First-principles data

sodium sulfite (Na2SO3) [P-3] was studied in r²SCAN, where its elastic stiffness constant C11 equals 102 GPa, its elastic stiffness constant C12 equals 37.7 GPa, its elastic stiffness constant C13 equals 24.4 GPa, its elastic stiffness constant C33 equals 62.6 GPa, its elastic stiffness constant C44 equals 15.5 GPa and its elastic stiffness constant C14 equals 2.2 GPa.
Within r²SCAN, Gd3InO6 [Cmc21] is found to have an elastic stiffness constant C11 of 233 GPa, an elastic stiffness constant C12 of 80.7 GPa, an elastic stiffness constant C13 of 88.0 GPa, an elastic stiffness constant C22 of 217 GPa, an elastic stiffness constant C23 of 72.9 GPa and an elastic stiffness constant C33 of 296 GPa.
La2IrGe [P21/m] was studied in r²SCAN, where its elastic stiffness constant C44 equals 6.6 GPa, its elastic stiffness constant C55 equals 19.0 GPa, its elastic stiffness constant C66 equals 25.9 GPa, its elastic stiffness constant C15 equals 8.3 GPa, its elastic stiffness constant C25 equals 3.6 GPa and its elastic stiffness constant C35 equals 7.4 GPa.
Within r²SCAN, CuScZrS4 [Imma] is found to have an elastic stiffness constant C11 of 148 GPa, an elastic stiffness constant C12 of 49.8 GPa, an elastic stiffness constant C13 of 63.5 GPa, an elastic stiffness constant C22 of 132 GPa, an elastic stiffness constant C23 of 67.0 GPa and an elastic stiffness constant C33 of 123 GPa.
Within r²SCAN+rVV10, C16H20CuMo6N6O22 [P-1] is found to have an elastic stiffness constant C11 of 80.2 GPa, an elastic stiffness constant C12 of 23.7 GPa, an elastic stiffness constant C13 of 22.0 GPa, an elastic stiffness constant C22 of 52.8 GPa, an elastic stiffness constant C23 of 30.1 GPa and an elastic stiffness constant C33 of 57.0 GPa.
Ca3Ag3Zn8 [Immm] was studied in r²SCAN, where its elastic stiffness constant C44 equals 24.5 GPa, its elastic stiffness constant C55 equals 26.6 GPa and its elastic stiffness constant C66 equals 39.8 GPa.
BaCa4Se5 [C2/m] was studied in r²SCAN+rVV10, where its elastic stiffness constant C46 equals -9.0 GPa.
Within r²SCAN, Ba2AgZn3 [Cm] is found to have an elastic stiffness constant C46 of 4.5 GPa.
CuPO4 [Pnma] was studied in r²SCAN (remark: elastically unstable), where its elastic stiffness constant C11 equals 71.3 GPa, its elastic stiffness constant C12 equals 14.8 GPa, its elastic stiffness constant C13 equals 24.1 GPa, its elastic stiffness constant C22 equals 341 GPa, its elastic stiffness constant C23 equals 4.5 GPa and its elastic stiffness constant C33 equals 30.1 GPa.
Within r²SCAN, Li2U3O7(PO4)2 [I41/amd] is found to have an elastic stiffness constant C11 of 183 GPa, an elastic stiffness constant C12 of 37.8 GPa, an elastic stiffness constant C13 of 39.4 GPa, an elastic stiffness constant C33 of 98.0 GPa, an elastic stiffness constant C44 of 23.3 GPa and an elastic stiffness constant C66 of 5.6 GPa.
Y6CO2N3 [C2/m] was studied in r²SCAN, where its elastic stiffness constant C11 equals 313 GPa, its elastic stiffness constant C12 equals 80.7 GPa, its elastic stiffness constant C13 equals 81.1 GPa, its elastic stiffness constant C22 equals 315 GPa, its elastic stiffness constant C23 equals 82.1 GPa and its elastic stiffness constant C33 equals 315 GPa.
Mg7Zr [Fm-3m] was studied in r²SCAN, where its elastic stiffness constant C11 equals 53.6 GPa, its elastic stiffness constant C12 equals 42.9 GPa and its elastic stiffness constant C44 equals 41.5 GPa.